DFT results

At the r2SCAN+rVV10 level, Mg3Ga2Se6 (space group R3, rhombohedral) shows a conventional cell volume (hexagonal axes, 33 atoms) of 859.6 Å³.
According to PET-OMat-S (machine-learned potential), Ta2Cr3Mn (space group Cmmm, orthorhombic) has a cell volume of 168.5 Å³ and a number of formula units Z of 2.
According to DFT-PBEsol, Ca2Zn3Se5 (space group R3m, rhombohedral) has a unit-cell volume (hexagonal axes, Z = 3) of 794.2 Å³.
At the HSE06+D3(BJ) level, SiGe5P6 (space group Cm, monoclinic) shows a cell volume of 488.9 Å³ and a number of atoms in the cell of 24.
According to MACE-MPA-0 (machine-learned potential), Zr3PdSi3 (space group C2/m, monoclinic) has a conventional cell volume of 483.4 Å³, a number of atoms in the cell of 28 and a volume per atom of 17.27 Å³.
According to DFT-r2SCAN, CuSc3O6 (space group Cmmm) has a unit cell volume of 228.4 Å³ and a number of formula units Z of 2.
According to optB88-vdW, RuPt4 (space group R-3m, rhombohedral) has a unit cell volume (hexagonal axes) of 230.2 Å³ and a number of atoms in the cell of 15.
At the PET-OMat-S (machine-learned potential) level, CaVAsO6 (space group Cm) shows a unit-cell volume of 276.7 Å³ and a number of formula units Z of 2.
According to AM05, B2 MgLa (space group Pm-3m) has a unit-cell volume (Z = 1) of 60.08 Å³.
According to DFT-r2SCAN, LaPd2Al2 (space group P4/nmm, tetragonal) has a volume of the unit cell of 197.2 Å³ and a number of atoms in the cell of 10.
According to DFT-r2SCAN, Cd6NiPtAu4 (space group I4/mmm) has a conventional cell volume (24 atoms) of 430.4 Å³.
According to DFT-r2SCAN, TiGaSi (space group Cmcm, orthorhombic) has a conventional cell volume (Z = 4) of 180.0 Å³ and a volume per atom of 15.00 Å³.
At the DFT-r2SCAN level, CaRhN (space group P42/mmc, tetragonal) shows a unit cell volume (Z = 2) of 96.84 Å³.
At the DFT-r2SCAN level, Li5BiS4 (space group R-3m, rhombohedral) shows a conventional cell volume (hexagonal axes, Z = 6) of 1106 Å³.
At the DFT-r2SCAN level, Pd3Ag2Sn (space group Cmmm, orthorhombic) shows a cell volume of 198.2 Å³ and a number of formula units Z of 2.
According to r2SCAN+rVV10, FrTl3Br8 (space group P-3m1, trigonal) has a cell volume (12 atoms) of 590.9 Å³.
At the DFT-r2SCAN level, HfZrTi2O8 (space group Pmm2, orthorhombic) shows a unit cell volume of 126.3 Å³ and a number of formula units Z of 1.
At the DFT-r2SCAN level, Ni3PtN (space group Pm-3m, cubic) shows a cell volume (Z = 1) of 53.34 Å³.
According to DFT-PBE, ScNb2Ga2 (space group P4/nmm, tetragonal) has a unit cell volume of 183.8 Å³ and a number of formula units Z of 2.
At the PET-OMat-S (machine-learned potential) level, 4H-germanium (space group P63/mmc, hexagonal) shows a unit-cell volume of 191.8 Å³ and a number of atoms in the cell of 8.
At the DFT-PBEsol level, CdZnSi2O6 (space group R3, rhombohedral) shows a unit cell volume (hexagonal axes) of 294.3 Å³, a number of atoms in the cell of 30 and a volume per atom of 9.809 Å³.
At the r2SCAN+rVV10 level, C20H20Cl2MnN4O2 (space group P-1, triclinic) shows a volume of the conventional unit cell of 475.3 Å³ and a number of formula units Z of 1.
According to DFT-r2SCAN, Ta4Zr (space group I4/m, tetragonal) has a cell volume (Z = 2) of 190.4 Å³ and a volume per atom of 19.04 Å³.
According to DFT-PBE, TiZr2S6 (space group Immm, orthorhombic) has a unit cell volume of 351.9 Å³ and a number of atoms in the cell of 18.